Q: What does PET-OMat-S (machine-learned potential) give for PtSi (#194)?
A: The unit cell volume is 64.31 Å³ and the number of formula units Z is 2.

Task: estimate the DFT (r2SCAN) result for Ba2OsGaO6 (#225) (remark: not the ground state).
Answer: unit cell volume 512.3 Å³ and number of formula units Z 4

Q: What does DFT-LDA give for CuAu-I ordered InGaAs2?
A: The volume of the conventional unit cell is 99.39 Å³ and the number of formula units Z is 1.

Q: What does DFT (r2SCAN) give for LaFeC2 (#38)?
A: The volume of the unit cell is 114.1 Å³, the number of formula units Z is 2 and the volume per atom is 14.26 Å³.

Q: What does DFT-LDA give for Ti2SiC (#123)?
A: The unit cell volume (4 atoms) is 50.45 Å³.

Q: What does r2SCAN+rVV10 give for In2CrSe4 (#74)?
A: The volume of the conventional unit cell is 698.9 Å³, the number of atoms in the cell is 28 and the volume per atom is 24.96 Å³.

Q: What does MACE-MPA-0 (machine-learned potential) give for Al2GaN3 (Cmc21)?
A: The conventional cell volume is 264.2 Å³ and the number of atoms in the cell is 24.

Q: What does PBEsol+D3 give for Cs2SbO3F (#107)?
A: The unit cell volume (14 atoms) is 249.6 Å³ and the volume per atom is 17.83 Å³.